First-principles data

Pt₃ZnO₈ in #166; r²SCAN+rVV10 (remark: without LO-TO splitting); highest phonon wavenumber at q = 0 (without LO–TO splitting) 618 1/cm
ordered ZnGa₀.₅Al₁.₅O₄ in #166, (0001) plane strained biaxially by +2.4%; PET-MAD-S 1.6 (machine-learned potential); strain energy per atom 13.48 meV/atom; half-trace of the in-plane stress tensor (compression negative) 9.040 GPa
RuSe₂ in #205, holes; r²SCAN+SOC (remark: The undoped crystal's own electrons and holes change the coefficient by 10 μV/K or more up to 10¹⁹ per cm³ at 600 K and up to 10²⁰ at 900 K, and the second set's often at heavier doping and lower temperature too. Those values, of which some even have their sign reversed, hang on the gap, and on giving electrons and holes the same relaxation time. r2SCAN usually makes a gap too narrow. HSE06 gives these bands a gap of 1.24 eV); Seebeck coefficient α for a doping density of 1e+18/cm³ at 900 K -201 uV/K; Seebeck coefficient α for a doping density of 1e+19/cm³ at 900 K -160 uV/K; Seebeck coefficient α for a doping density of 1e+20/cm³ at 900 K 343 uV/K; Seebeck coefficient α for a doping density of 1e+21/cm³ at 900 K 306 uV/K
Ra2BaNiO4 in P4/nmm; r²SCAN+U; magnetic moment 0.00 μB/atom
MgPtV₆ in #200; DFT (PBEsol); frequency of the lowest Γ-point optical mode (negative values denote imaginary frequencies) 130.8 1/cm
InTe in #160, point defect N_Te, 3a position (0, 0, 0.28), optimal growth conditions for forming this defect; r²SCAN+rVV10 with HSE06 band edges; defect formation energy at mid-gap 2.19 eV
InCuHo in #189; DFT (r2SCAN); nearest-neighbour Cu–In distance 2.71 Å; nearest-neighbour Ho–Cu distance 2.96 Å
AuLiBr₄ in #14; r²SCAN+rVV10 shifted to the HSE06 gap; calculated absorption edge offset above Eg 0.17 eV; energy at which direct absorption first reaches 10 per micrometre 2.41 eV; direct-transition absorption coefficient α(589 nm) 2.6 per μm; η_max of an ideal 0.5 μm thick solar cell (direct transitions only) 20.3 %
V₃RbO₈ in #11, holes; r²SCAN+SOC (remark: The holes are so heavy that they may hop rather than move in bands, which the calculation assumes); peak τ-scaled power factor σS²/τ at room temperature 9.4 ×10¹⁰ W/(m K² s); peak τ-scaled power factor σS²/τ at 600 K 12 ×10¹⁰ W/(m K² s); peak τ-scaled power factor σS²/τ at 900 K 14 ×10¹⁰ W/(m K² s)
RbK2ZnH5 in I4/mcm; DFT (r2SCAN); formation energy from the elements -0.32 eV atom⁻¹
Sn₂Al₃CuCa₃ in #189; DFT (r2SCAN); density of electronic states at εF 0.25 per eV per atom
Ta3W2Pd in P4/mmm; DFT (r2SCAN); reflectivity at 450 nm 53 %; reflectivity at 550 nm 62 %; reflectivity at 633 nm 64 %; reflectivity at 650 nm 64 %